{"compound": "Ti2ZnN MAX phase", "method": "TM", "conventional cell volume [Å³]": 103.4, "number of formula units Z": 2}
{"compound": "Ge2Se5", "space_group": "No. 12", "method": "DFT (PBEsol)", "volume of the conventional unit cell [Å³]": 338.1, "number of formula units Z": 2}
{"compound": "Lu2CuAl3", "space_group": "No. 156", "method": "HSE06 hybrid DFT", "unit cell volume [Å³]": 118.2, "number of atoms in the cell": 6}
{"compound": "C18H12", "space_group": "No. 15", "method": "rVV10", "unit cell volume [Å³]": 1108, "number of formula units Z": 4, "volume per atom [Å³]": 9.236}
{"compound": "Na2MgGeO4", "space_group": "No. 12", "method": "SevenNet-0 (machine-learned potential)", "conventional cell volume [Å³]": 170.9, "number of atoms in the cell": 16}
{"compound": "AuRhGeS4", "space_group": "No. 74", "method": "r2SCAN meta-GGA", "unit cell volume [Å³]": 519.3, "number of atoms in the cell": 28}
{"compound": "ScFe2SiC", "space_group": "No. 63", "method": "r2SCAN meta-GGA", "unit cell volume [Å³]": 239.3, "number of formula units Z": 4, "volume per atom [Å³]": 11.96}
{"compound": "Ba3Ga2N4", "space_group": "No. 52", "method": "HSE06 hybrid DFT", "unit cell volume (36 atoms) [Å³]": 652.0}
{"compound": "KZn4AsO3", "space_group": "P-6m2", "method": "DFT (PBE)", "unit cell volume (Z = 1) [Å³]": 153.9}
{"compound": "Sr2NBr", "space_group": "R-3m", "method": "PET-OMAD-S (machine-learned potential)", "cell volume V (hexagonal axes, Z = 3) [Å³]": 284.9}
{"compound": "GaAlPSb", "space_group": "Pmm2", "method": "DFT (PBE)", "volume of the conventional unit cell [Å³]": 101.0, "number of formula units Z": 1, "volume per atom [Å³]": 25.26}
{"compound": "majindeite (Mg2Mo3O8)", "method": "r2SCAN meta-GGA", "volume of the unit cell (Z = 2) [Å³]": 296.1}
{"compound": "BaPdAs", "space_group": "No. 198", "method": "r2SCAN meta-GGA", "volume of the conventional unit cell [Å³]": 312.5, "number of formula units Z": 4}
{"compound": "CdNiSeTe", "space_group": "No. 160", "method": "PET-OMat-S (machine-learned potential)", "volume of the conventional unit cell (hexagonal axes) [Å³]": 307.9, "number of atoms in the cell": 12}
{"compound": "InGa3Sb2As2", "space_group": "Amm2", "method": "PBE+D3(BJ)", "cell volume V (16 atoms) [Å³]": 440.8, "volume per atom [Å³]": 27.55}
{"compound": "Ga3Al5N7P", "space_group": "P3m1", "method": "r2SCAN meta-GGA", "unit cell volume (16 atoms) [Å³]": 187.0}